Calculated properties

According to r2SCAN+rVV10, Cs3Na2H5 (cesium sodium hydride) (I4/mmm, no. 139) has a net magnetic moment of 0.00 μB per formula unit.
According to r2SCAN+rVV10, Li5Al3Se6Br2 (I-43m) has a net magnetic moment of 0.00 μB per formula unit.